Crystal	Symmetry	Method	Mean Bader basin volume V$_{Bader}$ of La [Å3]	Mean Bader basin volume V$_{Bader}$ of Os [Å3]	Mean Bader basin volume V$_{Bader}$ of O [Å3]
La$_4$Os$_6$O$_{19}$	No. 197	r²SCAN	18.6	10.6	12.2